r2SCAN gives Cu<sub>2</sub>InGaSe<sub>4</sub> (space group #82) a total spin moment per formula unit of 0.00 μB.

r2SCAN predicts that C<sub>6</sub>Te<sub>2</sub>F<sub>12</sub> (space group #14) has a total spin moment per formula unit of 0.00 μB.

HSE06 predicts that columbite CaNb<sub>2</sub>O<sub>6</sub> has a total spin moment per formula unit of 0.00 μB.

r2SCAN+U gives Ba<sub>2</sub>BiCoO<sub>5</sub> (space group #62) a total spin moment per formula unit of 0.00 μB.

r2SCAN gives Cd3Ti2O7 (space group Cmc21) a total spin moment per formula unit of 0.00 μB.

PBEsol gives Ra2LaOsO6 (space group Fm-3m) (remark: not the ground state) a total spin moment per formula unit of 2.83 μB.

r2SCAN gives Ti6V4Fe3Ir3Bi2 (space group I-4m2) (remark: the magnetic order is undecided) a total spin moment per formula unit of 0.00 μB.

r2SCAN gives Co<sub>2</sub>TiIn (space group #225) a total spin moment per formula unit of 0.00 μB.

vdW-DF-cx predicts that As3Se2 (space group R-3m) has a total spin moment per formula unit of 0.00 μB.

SCAN+rVV10 gives Ta<sub>4</sub>Mn<sub>3</sub>Fe (space group #47) a total spin moment per formula unit of 0.95 μB.

r2SCAN+rVV10 gives Cs<sub>5</sub>Mn<sub>2</sub>S<sub>6</sub> (space group #15) a total spin moment per formula unit of 0.00 μB.

r2SCAN+rVV10 predicts that TaWSeS<sub>3</sub> (space group #6) has a total spin moment per formula unit of 0.00 μB.

r2SCAN+U predicts that NaO<sub>3</sub> (space group #44) has a total spin moment per formula unit of 0.00 μB.

r2SCAN+rVV10 gives MgSc<sub>2</sub>S<sub>4</sub> thiospinel a total spin moment per formula unit of 0.00 μB.

r2SCAN predicts that Ti<sub>5</sub>PtB<sub>8</sub> (space group #47) has a total spin moment per formula unit of 0.00 μB.

PBEsol gives W<sub>2</sub>FePt<sub>9</sub> (space group #123) (remark: another spin order may be lower) a total spin moment per formula unit of 2.49 μB.

r2SCAN gives Mo2IrB2 (space group Pnnm) a total spin moment per formula unit of 0.00 μB.

HSE06 predicts that Ba<sub>3</sub>FeSb<sub>2</sub>O<sub>6</sub> (space group #164) (remark: not the ground state) has a total spin moment per formula unit of 3.63 μB.

PBEsol predicts that Na<sub>2</sub>TiO<sub>3</sub> (space group #36) has a total spin moment per formula unit of 0.00 μB.

r2SCAN predicts that Ba<sub>2</sub>CuNbO<sub>6</sub> (space group #225) has a total spin moment per formula unit of 0.00 μB.

r2SCAN predicts that Rb2TlFeF6 (space group Fm-3m) has a total spin moment per formula unit of 0.00 μB.

HSE06 gives Co<sub>5</sub>Pt<sub>2</sub> (space group #12) a total spin moment per formula unit of 11.22 μB.

r2SCAN gives Ag<sub>2</sub>HfTiO<sub>5</sub> (space group #63) a total spin moment per formula unit of 0.00 μB.

optB86b-vdW predicts that MnGa<sub>4</sub> (space group #229) (remark: in its own antiferromagnetic order) has a total spin moment per formula unit of 0.00 μB.